{"formula": "WMoVC3", "sg": "P-6", "xc": "PET-OMat-S (machine-learned potential)", "unit cell volume [Å³]": 60.33, "number of atoms in the cell": 6}
{"formula": "BiGeTe3", "sg": "C2/m", "xc": "r2SCAN+rVV10", "unit cell volume [Å³]": 642.2, "number of atoms in the cell": 20}
{"formula": "Ir2Ga", "sg": "Pnma", "xc": "r2SCANh", "unit cell volume [Å³]": 167.5, "number of formula units Z": 4}
{"formula": "ScHfBi", "sg": "P4/nmm", "xc": "WC", "unit cell volume (Z = 2) [Å³]": 142.1, "volume per atom [Å³]": 23.68}
{"formula": "Ga2SnI6", "sg": "R3", "xc": "r2SCAN+rVV10", "unit cell volume (hexagonal axes, 27 atoms) [Å³]": 1077, "volume per atom [Å³]": 39.88}
{"formula": "In6Se7", "sg": "P21/m", "xc": "PBEsol", "unit cell volume [Å³]": 656.0, "number of formula units Z": 2}
{"formula": "Ni(C2H8N2)(C2O4)", "sg": "C2/m", "xc": "r2SCAN+rVV10", "unit cell volume (Z = 2) [Å³]": 313.1}
{"formula": "TmCrCl6", "sg": "C2", "xc": "r2SCAN+U+rVV10", "unit cell volume [Å³]": 403.7, "number of atoms in the cell": 16, "volume per atom [Å³]": 25.23}
{"formula": "ZrTaCN", "sg": "P4/mmm", "xc": "PBEsol", "unit cell volume [Å³]": 45.55, "number of formula units Z": 1}
{"formula": "hcp Ag", "xc": "r2SCAN+rVV10", "unit cell volume (2 atoms) [Å³]": 33.94}
{"formula": "Ba2Cu2CoO2Se2", "sg": "I4/mmm", "xc": "PBEsol", "unit cell volume [Å³]": 315.2, "number of formula units Z": 2}
{"formula": "SrCaSc4O8", "sg": "Amm2", "xc": "SevenNet-l3i5 (machine-learned potential)", "unit cell volume [Å³]": 350.0, "number of formula units Z": 2}
{"formula": "L12 NbIr3", "xc": "HSE06", "unit cell volume (Z = 1) [Å³]": 58.43, "volume per atom [Å³]": 14.61}
{"formula": "CsPbBr3", "sg": "Cmcm", "xc": "PET-MAD-S 1.6 (machine-learned potential)", "unit cell volume [Å³]": 777.2, "number of formula units Z": 4}
{"formula": "WC-type HfS", "sg": "P-6m2", "xc": "LDA", "unit cell volume [Å³]": 32.61, "number of atoms in the cell": 2}
{"formula": "Ba3Pt4Sb4", "sg": "Immm", "xc": "r2SCAN+rVV10", "unit cell volume (Z = 2) [Å³]": 593.1, "volume per atom [Å³]": 26.96}
{"formula": "W5Cu", "sg": "P4/mmm", "xc": "MACE-MPA-0 (machine-learned potential)", "unit cell volume (Z = 1) [Å³]": 92.28, "volume per atom [Å³]": 15.38}
{"formula": "PtAl3", "sg": "P-3m1", "xc": "PBEsol", "unit cell volume (4 atoms) [Å³]": 62.34, "volume per atom [Å³]": 15.58}
{"formula": "matlockite-type SmOCl", "xc": "PET-OMat-S (machine-learned potential)", "unit cell volume (Z = 2) [Å³]": 109.0}
{"formula": "La3YO", "sg": "Pm-3m", "xc": "HSE06", "unit cell volume (5 atoms) [Å³]": 140.4, "volume per atom [Å³]": 28.08}
{"formula": "La3Pd3As4", "sg": "I-43d", "xc": "r²SCAN", "unit cell volume [Å³]": 895.7, "number of atoms in the cell": 40}
{"formula": "ordered Ti3Te0.5Se0.5", "sg": "Pm-3", "xc": "HSE06", "unit cell volume [Å³]": 131.2, "number of atoms in the cell": 8}
{"formula": "AgLa2Y", "sg": "P4mm", "xc": "MACE-MPA-0 (machine-learned potential)", "unit cell volume [Å³]": 122.7, "number of formula units Z": 1, "volume per atom [Å³]": 30.67}
{"formula": "ordered Ta0.5Nb0.5", "sg": "P21/m", "xc": "PBEsol", "unit cell volume [Å³]": 70.26, "number of atoms in the cell": 4}